According to hybrid DFT (HSE06), hexagonal Ru1 Y1 (P6_3/mmc, hexagonal) has a unit cell volume (Z = 2) of 91.39 Å³ and a volume per atom of 22.85 Å³. At the MACE-MPA-0 (machine-learned potential) level, orthorhombic Fe1 Ni1 Rh4 Zr2 (Cmmm, orthorhombic) shows a volume of the unit cell (Z = 2) of 244.7 Å³ and a volume per atom of 15.30 Å³. According to vdW-DF2, trigonal Pt1 S3 Se5 V3 (P3m1, trigonal) has a volume of the conventional unit cell of 272.4 Å³ and a number of atoms in the cell of 12. At the HSEsol level, orthorhombic Mo2 Sb1 Sn3 (Fmm2, orthorhombic) shows a unit cell volume of 477.5 Å³ and a number of atoms in the cell of 24. At the DFT (r2SCAN) level, hexagonal Hf1 O3 Zr2 (P-62m, hexagonal) shows a unit cell volume of 76.62 Å³, a number of formula units Z of 1 and a volume per atom of 12.77 Å³. According to CHGNet 0.3.0+D3(BJ) (machine-learned potential), LaSi2NbO8 (I-4m2) has a unit cell volume (24 atoms) of 288.2 Å³. According to DFT (r2SCAN), tetragonal Fe1 N2 Na1 (I-42d, tetragonal) has a conventional cell volume (16 atoms) of 196.8 Å³. At the r2SCAN+rVV10 level, trigonal C1 Cd1 Cl1 Lu1 (P-3m1, trigonal) shows a unit-cell volume (8 atoms) of 148.6 Å³.